Calculated properties

## Ir$_8$Ni [No. 139]
r²SCAN results
unit cell volume (Z = 2): 249.7 Å³
volume per atom: 13.87 Å³